MS-PBEl run on tetragonal Ir-In-Pb compound Ir2InPb (space group P4/mmm) finished: unit-cell volume = 70.85 Å³, number of atoms in the cell = 4
PBEsol run on PtSe2 (space group Pa-3) finished: volume of the unit cell = 231.5 Å³, number of atoms in the cell = 12